DFT results

With r²SCAN, we obtain for La<sub>3</sub>Rh<sub>4</sub>Zn<sub>7</sub> (C2/m) a bare Drude plasma energy of 3.40 eV, a smallest eigenvalue of the unscreened plasma frequency tensor of 2.22 eV, a ħω of the lowest plasmon of 12.90 eV, a localised surface plasmon Q factor (−ε<sub>1</sub>/ε<sub>2</sub>) for 633 nm light of 0.14, a solar absorptivity of the opaque material of 39 % and a T<sub>vis</sub> of a 10 nm film of 23 %.

Calculations on a neutral Si vacancy in 51R-SiC (R3m) (Si-rich) with r²SCAN yield a ΔE<sub>f</sub> of 7.56 eV.

Calculations on Au<sub>3</sub>SbS<sub>3</sub> (R3c) (temperature: 600 K) with r²SCAN yield a lattice thermal conductivity κ<sub>L</sub> in the a direction of 0.45 W/(m K), a lattice contribution to the b-axis thermal conductivity of 0.45 W/(m K) and a c-axis phonon thermal conductivity k<sub>ph</sub> of 0.64 W/(m K).

Calculations on amorphous Sr0.6Sm0.4O1.2 on GaN with r²SCAN with hybrid band edges (remark: a learned potential made the glass; 4f levels left out) yield a valence band offset (GaN relative to Sr<sub>0.6</sub>Sm<sub>0.4</sub>O<sub>1.2</sub>) of 0.332 eV.

With r²SCAN+rVV10, we obtain for In<sub>2</sub>S<sub>3</sub> (R-3c) a density of 4.91 g cm⁻³, an E<sub>compound</sub> − E<sub>competing</sub> phases of 9 meV/atom and a cohesive energy per atom of 3.65 eV/atom. Measurements on In2S3 (I41/amd) find a cohesive energy of 3.45 eV per atom (heats of formation). Measurements on In2S3 (β, I41/amd) find a density of 4.63 g/cm³ (300 K).

With r²SCAN, we obtain for ScRuB4 (Cmmm) an interband ε<sub>2</sub> averaged over 800–2500 nm of 19.

Calculations on Fe<sub>3</sub>Ni<sub>5</sub> (R-3m) (at 2.5 GPa) with GGA-PBEsol yield an atomic volume of 10.5 A^3/atom.

Calculations on CaRuIrB2 (I-4m2) with r²SCAN yield a NN Ir–B separation of 2.09 Å, a NN Ru–B separation of 2.09 Å and a NN Ca–B separation of 3.10 Å.

Calculations on BaTa<sub>2</sub>O<sub>6</sub> (P-31m) with r²SCAN yield a rigidity modulus of 39.3 GPa, a Young's modulus (Y) of 104 GPa, a Poisson's ratio ν of 0.32, a density of 7.02 g cm⁻³, a hydrostatic bulk modulus of 83.2 GPa and a universal anisotropy index A^U of 1.9. When BaTa2O6 (hexagonal, P6/mmm) is measured, the density is 7.65 g/cm³ (experimental density).

With r²SCAN+rVV10, we obtain for the (001) surface of LaCuTe2 (P2/m) a surface energy γ of 0.29 J/m^2.

Calculations on PbMgZnF<sub>6</sub> (P-31c) with HSE yield a calculated band gap E<sub>g</sub> of 6.16 eV.

Calculations on a substitutional Sc impurity at the Pd site (ScPd) in Pd<sub>3</sub>In (Pm-3m) (1 out of 24) with r²SCAN yield a ΔE<sub>sub</sub> of -2.29 eV.

With r²SCAN, we obtain for Ca3Ir4Si4 (Immm) a C<sub>abs</sub>/V of a small sphere in water (400–700 nm) of 19 μm²/μm³ and a C<sub>abs</sub>/V of a small sphere in water (700–1350 nm) of 5.3 μm²/μm³.

Calculations on Nb<sub>11</sub>VB<sub>23</sub>H (P1) with r²SCAN yield a total magnetic moment per atom of 0.00 μB per atom.

Calculations on La<sub>3</sub>Cu<sub>4</sub>Sn<sub>2</sub>Ge<sub>2</sub> (Immm) with r²SCAN yield a R(450 nm) of 50 %, a R(550 nm) of 48 %, a R(633 nm) of 49 % and a R(650 nm) of 49 %.

With HSE06+D3, we obtain for an atomically thin sheet of ZrP<sub>2</sub>O<sub>6</sub>F<sub>2</sub> (P-3m1) (thickness of 3 layers) an avg. NN distance r<sub>NN</sub> of 1.561 Å, a height difference Δz between the highest and lowest atoms of 18.58 Å and an average interlayer distance d of 6.152 Å.

With r²SCAN, we obtain for Li<sub>2</sub>MgGeSe<sub>3</sub>S (P1) an atomic volume of 23.5 A^3/atom.

With r²SCAN + spin-orbit coupling, we obtain for p-type carriers in pyrite-type PdN<sub>2</sub> (remark: The undoped crystal's own electrons and holes change the coefficient by 10 μV/K or more up to 10²⁰ per cm³ at 300 K, up to 10²¹ at 600 K and up to 10²¹ at 900 K, and the second set's often at heavier doping and lower temperature too. Those values hang on the gap, and on giving electrons and holes the same relaxation time. r2SCAN usually makes a gap too narrow. HSE06 gives these bands a gap of 0.16 eV) a S (600 K, doping 1e+18 cm⁻³) of 9 μV/K, a S (600 K, doping 1e+19 cm⁻³) of 12 μV/K, a S (600 K, doping 1e+20 cm⁻³) of 40 μV/K and a S (600 K, doping 1e+21 cm⁻³) of 118 μV/K.

Calculations on the tetragonal Zr<sub>3</sub>GeO<sub>8</sub> (101)/cubic KHgF<sub>3</sub> (110) interface with r²SCAN+rVV10 yield an ideal work of separation (W<sub>sep</sub>) of 1.75 J/m^2 and a minimum atom–atom distance between film and substrate of 2.04 Å.

With r²SCAN, we obtain for Zr<sub>3</sub>NiRhAuAl<sub>3</sub> (P-6) a R(450 nm) of 49 %, a R(550 nm) of 57 %, a R(633 nm) of 55 % and a R(650 nm) of 57 %.

With HSE, we obtain for Al2Te4O11 (Pc) an atomic volume of 14.4 A^3/atom.

With r²SCAN+rVV10, we obtain for CsAtCl<sub>6</sub> (R-3m) a NN At–Cl separation of 2.55 Å and a NN Cs–Cl separation of 3.62 Å.

With r²SCAN+rVV10, we obtain for Sr<sub>6</sub>Bi<sub>3</sub>P (P2<sub>1</sub>/c) a mean atoms-in-molecules (AIM) charge on Sr of 1.38 e, a mean atoms-in-molecules (AIM) charge on Bi of -2.06 e and a mean atoms-in-molecules (AIM) charge on P of -2.14 e.

Calculations on BiFeB<sub>2</sub>O<sub>6</sub> (R-3) with r²SCAN (remark: not the ground state) yield a ΔH<sub>f</sub> of -2.05 eV/atom.

With r²SCAN+rVV10, we obtain for AgTe<sub>2</sub>Se (112) (I4mm) (TeSe termination above AgTe) a vacuum work function of 4.41 eV.

Calculations on Y<sub>2</sub>SiP (Cmcm) with r²SCAN yield a Fermi-level density of states of 0.29 per eV per atom.

With r²SCAN, we obtain for Na8Al6Si6O25 (R3) a rigidity modulus of 29 GPa and a Young's modulus (Y) of 71 GPa.

With r²SCAN+rVV10 with HSE06 band edges, we obtain for a Sb vacancy (VSb) in SbSe<sub>2</sub> (C2/m) (most favourable growth environment for this defect, position 4i, (x, y, z) = (0.12, 0, 0.42)) a defect formation enthalpy with the Fermi energy at midgap of -0.02 eV.

With r²SCAN, we obtain for Zr<sub>9</sub>Pt<sub>11</sub> (321) (I4/m) (Pt termination above Pt and Zr<sub>2</sub>Pt<sub>2</sub>) a vacuum work function of 3.94 eV.

Calculations on BaCaPdO<sub>3</sub> (C2/m) with r²SCAN shifted to the HSE06 gap yield a refractive index along the c axis at 589 nm of 2.15, a refractive index at 589 nm normal to the bc plane of 2.39 and a refractive index n along [010] at λ = 589 nm of 2.45.

Calculations on Co5Ir (Cmmm) with r²SCAN yield a stiffness coefficient c<sub>11</sub> of 280 GPa, a stiffness coefficient c<sub>12</sub> of 174 GPa, a stiffness coefficient c<sub>13</sub> of 166 GPa, a stiffness coefficient c<sub>22</sub> of 287 GPa, a stiffness coefficient c<sub>23</sub> of 182 GPa and a stiffness coefficient c<sub>33</sub> of 276 GPa.

Calculations on Ba4PaRu3O12 (Cm) with r²SCAN yield an energy above the hull (EAH) of 0.0 meV/atom, a cohesive energy per atom of 5.88 eV/atom, a density of 7.21 g cm⁻³ and a formation energy E<sub>f</sub> calculated with spin–orbit coupling (SOC) of -2.514 eV/atom.